Within r²SCAN, Sc5SbSe4 in Immm is found to have a formation energy per atom of -1.66 eV per atom. Ca3Ga2 intermetallic in C2/c was studied in r²SCAN, where its formation energy per atom equals -0.45 eV per atom.